Ta2Ru2SbAs in Pm; r2SCAN meta-GGA; formation energy from the elements: -0.5 eV/atom